Simulation summary

r2SCAN run on orthorhombic CrP2 (chromium diphosphide) in Pnnm, no. 58 finished: unit cell volume (6 atoms) = 90.66 Å³
SevenNet-l3i5 (machine-learned potential) run on MoSi2 in P4/mmm finished: volume of the unit cell = 47.10 Å³, number of formula units Z = 1
WC run on TlYbBr3 in Pm-3m finished: cell volume = 174.1 Å³, number of atoms in the cell = 5, volume per atom = 34.83 Å³
Stillinger-Weber (force field) run on tetragonal Cd4S2SeTe in I-4, no. 82 finished: cell volume V = 442.3 Å³, number of atoms in the cell = 16
r2SCAN run on rock-salt calcium oxide finished: volume of the conventional unit cell = 111.2 Å³, number of formula units Z = 4
PBEsol run on Ga2CS in I-42d (remark: doubtful: two programs disagree under PBEsol) finished: volume of the conventional unit cell (16 atoms) = 250.4 Å³
LDA run on tetragonal SnGe7C2 in I-4m2, no. 119 finished: cell volume V = 362.7 Å³, number of formula units Z = 2
r2SCAN+rVV10 run on ScGeTe3 in P21/m finished: unit cell volume (10 atoms) = 296.2 Å³
r2SCAN run on tetragonal Pd3Ge in I4/mcm, no. 140 finished: cell volume V (Z = 4) = 238.2 Å³
r2SCAN+rVV10 run on Th3P4-type Nd3Te4 finished: cell volume V = 857.6 Å³, number of formula units Z = 4, volume per atom = 30.63 Å³
WC run on chalcopyrite copper indium sulfide in I-42d, no. 122 finished: conventional cell volume = 338.8 Å³, number of atoms in the cell = 16
rev-vdW-DF2 run on cubic AlTe (aluminum monotelluride) in Fm-3m, no. 225 finished: unit-cell volume = 200.4 Å³, number of formula units Z = 4
PET-MAD-S 1.6 (machine-learned potential) run on hexagonal LaRu3Si2 in P6/mmm, no. 191 finished: unit cell volume (6 atoms) = 100.0 Å³
PBEsol run on tetragonal Sr4MgS5 in I4/mmm, no. 139 finished: unit cell volume = 502.3 Å³, number of atoms in the cell = 20, volume per atom = 25.12 Å³
r2SCAN run on orthorhombic VCr2InB4 in Pmmm, no. 47 finished: unit cell volume = 76.72 Å³, number of formula units Z = 1, volume per atom = 9.589 Å³
HSE06 run on BeSiN2 in P41212 finished: unit cell volume (Z = 4) = 137.6 Å³
PET-OMat-S (machine-learned potential) run on tetragonal Rb2Mg2PSb in P4mm, no. 99 finished: unit cell volume = 186.7 Å³, number of atoms in the cell = 6, volume per atom = 31.11 Å³
PBEsol run on monoclinic Co2Pd2Ni3 in C2/m, no. 12 finished: cell volume V = 164.0 Å³, number of atoms in the cell = 14
r2SCAN+rVV10 run on tetragonal MgCuSb in I-4c2, no. 120 finished: conventional cell volume (48 atoms) = 932.2 Å³
SevenNet-l3i5 (machine-learned potential) run on trigonal Pt3Pd2 in P-3m1, no. 164 finished: unit cell volume (5 atoms) = 78.09 Å³
HSE06 run on Cd3MgO in Pm-3m finished: conventional cell volume = 101.4 Å³, number of formula units Z = 1
r2SCAN+rVV10 run on monoclinic CsAuSnSe3 in C2/m, no. 12 finished: unit-cell volume = 797.3 Å³, number of formula units Z = 4
AM05 run on MoPt3Al2 in P4/mmm finished: unit cell volume = 86.39 Å³, number of formula units Z = 1
rev-vdW-DF2 run on trigonal WCrS2Se2 in P3m1, no. 156 finished: cell volume V (6 atoms) = 110.2 Å³
r2SCAN run on hexagonal TiCrB4 in P6/mmm, no. 191 finished: conventional cell volume (Z = 1) = 49.02 Å³
r2SCAN run on Ba2SiGeO6 in Fm-3m finished: unit cell volume = 457.1 Å³, number of formula units Z = 4
PBEsol run on SrRhPb3 in P-6m2 finished: unit cell volume = 141.3 Å³, number of formula units Z = 1
LDA run on tetragonal V2Cu in I4/mmm, no. 139 finished: unit-cell volume = 73.62 Å³, number of atoms in the cell = 6
LDA run on trigonal NiCuGa in P3m1, no. 156 finished: unit-cell volume (3 atoms) = 35.29 Å³
PBE run on TbNiSi in Pnma finished: cell volume = 207.4 Å³, number of atoms in the cell = 12
LDA run on TlI in Cmcm finished: unit-cell volume = 276.5 Å³, number of formula units Z = 4
PET-OMAD-S (machine-learned potential) run on rhombohedral Mg6As3Bi in R-3m, no. 166 finished: unit-cell volume (hexagonal axes, Z = 3) = 746.6 Å³, volume per atom = 24.89 Å³